Calculated properties

We ran PET-MAD-S 1.6 (machine-learned potential) on SnPbCs2BrCl5 (space group I4mm) and found that its unit-cell volume is 726.6 Å³ and its number of atoms in the cell is 20.
We ran PET-OMat-S (machine-learned potential) on CuNi5Sb2 (space group R-3m) and found that its cell volume V (hexagonal axes, 24 atoms) is 315.4 Å³.
When PbIn2Br2Cl2 (space group C2/m) is calculated with r2SCAN+rVV10, the unit cell volume is 459.2 Å³, the number of atoms in the cell is 14 and the volume per atom is 32.80 Å³.
We ran DFT-r2SCAN on CuTiHf (space group P63/mmc) and found that its unit cell volume (Z = 2) is 102.2 Å³.
When RbCsGeBrCl3 (space group Imm2) is calculated with PET-MAD-S 1.6 (machine-learned potential), the volume of the unit cell is 485.2 Å³ and the number of atoms in the cell is 14.
We ran DFT-PBEsol on Y2Ca3SrO6 (space group Cm) and found that its volume of the conventional unit cell is 334.7 Å³, its number of formula units Z is 2 and its volume per atom is 13.94 Å³.
When Al3Ni (space group P-1) is calculated with DFT-HSE06, the cell volume V is 56.10 Å³ and the number of formula units Z is 1.
When Al6FeSi2 (space group P-62m) is calculated with DFT-r2SCAN, the unit cell volume (9 atoms) is 136.4 Å³.